Compound; Space group; Method; Field gradient Vzz (Cr) [×10²¹ V/m²]; Field gradient's asymmetry (Cr); Quadrupole coupling size (Cr) [MHz]; Highest NQR line (Cr) [MHz]
Cr1 Li4 O6 Pa1; No. 5; r²SCAN+U; -0.89; 0.13; 3.24; 1.62